La2Rh3Ir2B4 in Fmmm / r2SCAN / magnitude of e²qQ/h at the B site 0.752 MHz / maximum boron nuclear quadrupole resonance (NQR) frequency 0.391 MHz
Sr2CoFeO6 in I4/mmm / r2SCAN+U / ε$_{2}$ at 0.5 eV excluding the intraband (Drude) term 23 / ε$_{2}$ at 0.75 eV excluding the intraband (Drude) term 16 / ε$_{2}$ at 1 eV excluding the intraband (Drude) term 13 / ε$_{2}$ at 1.25 eV excluding the intraband (Drude) term 13 / ε$_{2}$ at 1.5 eV excluding the intraband (Drude) term 7.9 / ε$_{2}$ at 2 eV excluding the intraband (Drude) term 9.9